r²SCAN+rVV10 with HSE06 band edges predicts that a vacant H site in NH₄Y(C₂O₄)(SO₄)·H₂O [P2₁/c] (Wyck. 4e, frac. coords [0.03, 0.59, 0.26]) has a ZPL energy for electron capture by the 0 charge state of 2.68 eV, a Franck–Condon shift for electron capture at charge 0 of 1.38 eV, a mean phonon energy ħω for electron capture at q = 0 of 133 meV, a classical NMP barrier (e⁻ capture, initial charge state 0) of 0.31 eV, a peak photon energy emitted if electron capture by the 0 charge state is radiative of 1.30 eV and an emission FWHM at 300 K for electron capture in charge state 0 of 1.01 eV. r²SCAN + spin-orbit coupling gives TaFe2Pt8 [C2/m] a magnetocrystalline anisotropy energy per unit volume of 3.16 MJ/m³, a magnetic anisotropy field H_K of 14 T, a magnetic hardness parameter √(K/(μ₀M_s²)) of 3.53, a theoretical maximum energy product of 63 kJ/m³ and a magnetic polarization J (spin only) of 0.56 T. r²SCAN+U gives Ba₃Ce₂O₅Cl₂ [I4/mmm] a DOS effective mass m_d* of the conduction band of 1.2 m_e, a conduction-band effective DOS at 300 K of 3.2e+19 cm⁻³, a splitting between the lowest CB and the next like-spin CB of 0.25 eV, a density-of-states mass m_d* for holes of 36 m_e, an effective density of states for holes at T = 300 K of 5.5e+21 cm⁻³ and a ΔE to next VB (same spin) of 0.00 eV. r²SCAN gives Sc4CuZn [P4/mmm] a saturation magnetisation μ_0M_s of 0.22 T and an electron spin polarisation at ε_F of 25 %. r²SCAN predicts that NaSi₆ [Cmcm] has a L* of 64, an a* value of -1, a yellowness (b*) of -12 and a C* (CIELAB color) of 12. r²SCAN+rVV10 gives CuTe (001)/Bi₂O₂Se (103), fit 2 a shortest interfacial contact distance of 3.28 Å and an interface dipole Δ of -0.190 eV. r²SCAN gives NbCoNiRh [Pmmm] a Nb local moment of -0.26 μ_B, a Co local moment of 1.08 μ_B, a Ni local moment of 0.18 μ_B and a Rh local moment of 0.11 μ_B. r²SCAN gives the (010) surface of Mn₃NiIr₄ [Pmmm] (terminated by Mn₂Ir₂ over MnNiIr₂) a work function Φ of 4.9 eV. HSE06 gives the (011) surface of lithium tantalate [Pnma] (terminated by O over half a layer of Li and TaO, from the bulk band edges) a CBM depth below vacuum of 4.5 eV. r²SCAN gives Sr₂Cu₄GaSn₃ [P4̄m2] an imaginary part of the interband dielectric function at 0.5 eV of 46, an imaginary part of the interband dielectric function at 0.75 eV of 34, an imaginary part of the interband dielectric function at 1 eV of 20, an imaginary part of the interband dielectric function at 1.25 eV of 20, an imaginary part of the interband dielectric function at 1.5 eV of 20 and an imaginary part of the interband dielectric function at 2 eV of 9.6. r²SCAN gives PtGaGe [F4̄3m] a near-Fermi-level density of states (DOS, window half-width ≈ 0.2 eV) of 0.317 states/eV per atom, an average band velocity magnitude at E_F of 9.634 10⁵ m/s, a polarization-averaged intraband plasma energy of 6.959 eV and a ρ × λ (directional average) of 10.79 10⁻¹⁶ Ω m². r²SCAN+U predicts that NiRhO2 [R-3m] has an electronic DOS at the Fermi energy of 0.38 per eV per atom.